Calculated properties

According to r2SCAN+rVV10, Sb2S3 [P-1] has an average net Bader charge per Sb atom of 1.23 e and an average net Bader charge per S atom of -0.82 e. According to r2SCAN, YRh6Zn5 [No. 71] has an average net Bader charge per Y atom of 1.60 e, an average net Bader charge per Rh atom of -0.59 e and an average net Bader charge per Zn atom of 0.39 e. At the r2SCAN+rVV10 level, C10H6OS2 [No. 19] shows an average net Bader charge per C atom of 0.00 e, an average net Bader charge per H atom of 0.10 e, an average net Bader charge per O atom of -1.16 e and an average net Bader charge per S atom of 0.29 e. At the r2SCAN+rVV10 level, C13H13N3OS [No. 4] shows an average net Bader charge per C atom of 0.16 e, an average net Bader charge per H atom of 0.16 e, an average net Bader charge per O atom of -1.20 e, an average net Bader charge per N atom of -1.00 e and an average net Bader charge per S atom of -0.06 e. At the r2SCAN level, ordered Mg0.5Cd0.5S [No. 156] shows an average net Bader charge per Mg atom of 1.70 e, an average net Bader charge per Cd atom of 0.92 e and an average net Bader charge per S atom of -1.31 e. According to r2SCAN, MgPt3Zn2 [No. 65] has an average net Bader charge per Mg atom of 1.63 e, an average net Bader charge per Pt atom of -0.96 e and an average net Bader charge per Zn atom of 0.63 e. At the r2SCAN level, Mg16TaAl12 [I-43m] shows an average net Bader charge per Mg atom of 1.39 e, an average net Bader charge per Ta atom of -0.25 e and an average net Bader charge per Al atom of -1.83 e. At the r2SCAN level, KC3O3 [Fddd] shows an average net Bader charge per K atom of 0.89 e, an average net Bader charge per C atom of 0.90 e and an average net Bader charge per O atom of -1.20 e. At the r2SCAN level, La3ZrN4 [No. 65] shows an average net Bader charge per La atom of 1.69 e, an average net Bader charge per Zr atom of 2.21 e and an average net Bader charge per N atom of -1.82 e. At the r2SCAN level, MnPdAs [No. 11] shows an average net Bader charge per Mn atom of 0.76 e, an average net Bader charge per Pd atom of -0.27 e and an average net Bader charge per As atom of -0.49 e. According to r2SCAN, HfNbMo4 [No. 65] has an average net Bader charge per Hf atom of 1.15 e, an average net Bader charge per Nb atom of 0.51 e and an average net Bader charge per Mo atom of -0.42 e. At the r2SCAN+rVV10 level, Tl4H4Te2O10·10H2O [No. 2] shows an average net Bader charge per Tl atom of 0.83 e, an average net Bader charge per H atom of 0.63 e, an average net Bader charge per Te atom of 3.41 e and an average net Bader charge per O atom of -1.26 e. At the r2SCAN+U level, YMn7O12 [No. 204] shows an average net Bader charge per Y atom of 2.28 e, an average net Bader charge per Mn atom of 1.81 e and an average net Bader charge per O atom of -1.24 e. According to r2SCAN+rVV10, K4Au2BiSb [No. 38] has an average net Bader charge per K atom of 0.75 e, an average net Bader charge per Au atom of -0.70 e, an average net Bader charge per Bi atom of -0.81 e and an average net Bader charge per Sb atom of -0.81 e. At the r2SCAN level, Ba2CrH7 [No. 15] shows an average net Bader charge per Ba atom of 1.49 e, an average net Bader charge per Cr atom of 1.24 e and an average net Bader charge per H atom of -0.60 e. According to r2SCAN, YNb2B6 [P6/mmm] has an average net Bader charge per Y atom of 1.55 e, an average net Bader charge per Nb atom of 1.39 e and an average net Bader charge per B atom of -0.72 e.